First-principles data

At the r2SCAN+rVV10 level, Te (R-3m, no. 166) shows a mass per unit volume of 6.65 g/cm³, an atomisation energy per atom of 2.44 eV atom⁻¹ and a density of states at the Fermi energy of 0.539 per eV per atom. In the lab, Te (P3121) shows a cohesive energy of 46 kcal/mol (298 K). In the lab, Te (hexagonal (trigonal symmetry), P3121) shows a density of 6.24 g/cm³ (298 K).
According to r²SCAN, HfSiO4 (I4_1/amd, no. 141) (-3% uniaxial strain along [110]) has an energy difference ΔE with respect to the unstrained lattice of 5.241 meV atom⁻¹ and a longitudinal stress in uniaxial tension (+) or compression (−) of -5.123 GPa.
At the r²SCAN level, gamma-Li3VO4 shows a one-dimensional r.m.s. amplitude of vibration of lithium atoms at 0 K of 0.082 Å, a one-dimensional r.m.s. amplitude of vibration of vanadium atoms at 0 K of 0.039 Å and a one-dimensional r.m.s. amplitude of vibration of oxygen atoms at 0 K of 0.060 Å.
According to r²SCAN, K2TlYF6 (potassium thallium yttrium fluoride) (R3, no. 146) has an E_f of -3.33 eV atom⁻¹.
At the r²SCAN level, K3VO3Se (P2_1/m, no. 11) shows an energy above hull (E_hull) of 0.0 meV atom⁻¹, an atomisation energy per atom of 4.43 eV atom⁻¹ and a mass per unit volume of 2.79 g/cm³.
According to HSE, Cs4IBr3 (Cmmm, no. 65) has a calculated band gap E_g of 5.11 eV.
At the r²SCAN level, YAl3Ge3 (yttrium aluminum germanide) (R-3, no. 148) shows a PDOS(E_F) of yttrium 4d orbitals per eV per atom of Y of 0.19, a PDOS(E_F) of aluminum 3p orbitals per eV per atom of Al of 0.041, a PDOS(E_F) of germanium 4s orbitals per eV per atom of Ge of 0.012 and a PDOS(E_F) of germanium 4p orbitals per eV per atom of Ge of 0.088.
According to r²SCAN, the (010) facet of BaMg2Ti2O7 (barium magnesium titanium oxide) (Imm2, no. 44) (BaO-terminated, with TiO2 beneath and, on the other side, TiO2-terminated, with O beneath) has a surface energy γ̄ (mean of top and bottom surfaces) of 1.29 J/m², an energy of filled surface states above the top of the valence band of 0.94 eV and an isotropic part of the mean tensile surface stress of 1.9 N/m.
At the r²SCAN level, TiTa2O6 (titanium tantalum oxide) (P4_2/mnm, no. 136) shows a minimum tantalum–oxygen bond distance d_min of 1.99 Å and a minimum titanium–oxygen bond distance d_min of 2.09 Å.
According to HSE, Ba2MnSe4 (barium manganese selenide) (Fmmm, no. 69) (-2% uniaxial strain along [100]) (remark: not the ground state) has a maximum local spin moment of 3.823 μ_B.
According to GGA-PBEsol, RbKNaRhH6 (P3m1, no. 156) has an E_f of -0.37 eV atom⁻¹.
According to r²SCAN, the Y-Co-In compound Y12Co5In (Immm, no. 71) has an In 5p PDOS per atom integrated over occupied states of 2.7 and a band center ε_5p − E_F of occupied In states of -1.45 eV.